[r2SCAN] Sc2TiSnN (No. 123): Vzz(Sc) = -6.32 ×10²¹ V/m², η of the EFG at Sc = 0.21, Sc NQCC (absolute value) = 33.6 MHz, highest zero-field quadrupole resonance frequency of the Sc nuclei = 7.17 MHz, Vzz(Ti) = -11.0 ×10²¹ V/m², η of the EFG at Ti = 0.00
[r2SCAN] Rh6PtAl (C2/m): Vzz(Al) = -0.29 ×10²¹ V/m², η of the EFG at Al = 0.16, Al NQCC (absolute value) = 1.03 MHz, highest zero-field quadrupole resonance frequency of the Al nuclei = 0.307 MHz
[r2SCAN] Mg3Rh3Bi (No. 166): Vzz(Mg) = 2.53 ×10²¹ V/m², η of the EFG at Mg = 0.39, Mg NQCC (absolute value) = 12.2 MHz, highest zero-field quadrupole resonance frequency of the Mg nuclei = 3.55 MHz, Vzz(Rh) = -3.58 ×10²¹ V/m², η of the EFG at Rh = 0.85
[r2SCAN] MnPd8Zn2 (No. 12): Vzz(Mn) = -0.71 ×10²¹ V/m², η of the EFG at Mn = 0.58, Mn NQCC (absolute value) = 5.69 MHz, highest zero-field quadrupole resonance frequency of the Mn nuclei = 1.61 MHz, Vzz(Zn) = -1.65 ×10²¹ V/m², η of the EFG at Zn = 0.10
[r2SCAN] Ca2YAgAu2In3 (No. 38): Vzz(Ca) = 1.02 ×10²¹ V/m², η of the EFG at Ca = 0.67, Ca NQCC (absolute value) = 1.01 MHz, highest zero-field quadrupole resonance frequency of the Ca nuclei = 0.206 MHz, Vzz(Y) = 3.03 ×10²¹ V/m², η of the EFG at Y = 0.41
[r2SCAN] CaMg2TeO6 (No. 146): Vzz(Ca) = 2.14 ×10²¹ V/m², η of the EFG at Ca = 0.00, Ca NQCC (absolute value) = 2.11 MHz, highest zero-field quadrupole resonance frequency of the Ca nuclei = 0.452 MHz, Vzz(Te) = -0.30 ×10²¹ V/m², η of the EFG at Te = 0.00
[r2SCAN] Pb2MnSbO8 (No. 12): Vzz(Sb) = -9.99 ×10²¹ V/m², η of the EFG at Sb = 0.92, Sb NQCC (absolute value) = 131 MHz, highest zero-field quadrupole resonance frequency of the Sb nuclei = 35.2 MHz
[r2SCAN] Cs2Zn2O3 (No. 12): Vzz(Cs) = -10.4 ×10²¹ V/m², η of the EFG at Cs = 0.31, Cs NQCC (absolute value) = 0.864 MHz, highest zero-field quadrupole resonance frequency of the Cs nuclei = 0.183 MHz, Vzz(Zn) = 6.19 ×10²¹ V/m², η of the EFG at Zn = 0.26